DFT results

vacancy-ordered double perovskite Rb2TeBr6 | AM05 | cell volume 1338 Å³ | number of atoms in the cell 36
Sr4Sn3 in I-43d | PBE | cell volume (28 atoms) 1047 Å³ | volume per atom 37.39 Å³
orthorhombic YSeCl in Pnma | r²SCAN+D4 | cell volume (12 atoms) 311.6 Å³
monoclinic Ga2Al6N4Sb3As in Cm | PBEsol | cell volume (Z = 2) 579.2 Å³ | volume per atom 18.10 Å³